DFT results

r2SCAN+rVV10 predicts that CsHf4ON5 (space group R-3m) has a formation energy of -2.02 eV per atom. r2SCAN+U predicts that CaFeCmO4 (space group Cmc21) has a formation energy of -2.83 eV per atom. DFT-r2SCAN predicts that RbScO₂ (space group R3̄m) has a formation energy of -2.93 eV per atom. DFT-HSE06 gives Sc₃RuAg₂ (space group P4/mmm) (remark: doubtful: it includes the strain energy of another functional's geometry) a formation energy of -0.50 eV per atom. DFT-HSE06 predicts that Ag₂LiAsTe₂Se₂ (space group C2) has a formation energy of -0.30 eV per atom. DFT (LDA) predicts that NaAg₃HfSe₄ (space group P4̄3m) has a formation energy of -0.64 eV per atom. DFT-HSE06 predicts that V₄O₅ (space group I4/m) has a formation energy of -2.63 eV per atom. rVV10 predicts that Hf₃Se₃S₂Te (space group P1) has a formation energy of -1.32 eV per atom. DFT-r2SCAN gives La3Ga2Ge3 (space group Cmcm) a formation energy of -0.87 eV per atom. PET-OMAD-S (machine-learned potential) predicts that Ti3MoSi2Ge2 (space group Pmm2) has a formation energy of -0.45 eV per atom. DFT-r2SCAN predicts that Co₂In₂Ga (space group Immm) has a formation energy of -0.01 eV per atom. DFT-HSE06 gives PtTeO (space group P4/mmm) (remark: doubtful: it includes the strain energy of another functional's geometry) a formation energy of 0.11 eV per atom. SCAN predicts that rutile-type CrO₂ has a formation energy of -2.24 eV per atom. As measured, it has a formation enthalpy of -588.66 kJ/mol, or -2.0337 eV/atom (298 K). DFT-r2SCAN gives GaB3P4 (space group Cm) a formation energy of -0.27 eV per atom. DFT-HSE06 gives MgNi2O3 (space group C2/m) (remark: doubtful: two programs disagree under PBEsol) a formation energy of -1.96 eV per atom. r2SCAN+U+rVV10 gives Na₂MnI₂Cl₂ (space group C2/m) a formation energy of -1.52 eV per atom. r2SCAN+rVV10 predicts that Cd₃Se₂S (space group Cc) has a formation energy of -0.74 eV per atom. DFT-r2SCAN gives ScMgZrNb₂Al₅ (space group R3̄m) a formation energy of -0.40 eV per atom. RPA@PBEsol gives Ta₃Co (space group P4/mmm) (remark: doubtful: it includes the strain energy of another functional's geometry) a formation energy of -0.05 eV per atom. DFT-r2SCAN predicts that MgAu₅Ge (space group P4/mmm) has a formation energy of -0.18 eV per atom. RPA@r2SCAN predicts that RhNiAl₂ (space group Fm3̄m) has a formation energy of -0.79 eV per atom. DFT-HSE06 predicts that RbIn₄I₅ (space group I4/m) has a formation energy of -0.80 eV per atom. DFT-HSE06 predicts that Sc₃GaAlN₅ (space group R3m) has a formation energy of -1.38 eV per atom. PET-OMat-S (machine-learned potential) predicts that Hf₃Zn₂In (space group P4/mmm) has a formation energy of -0.17 eV per atom.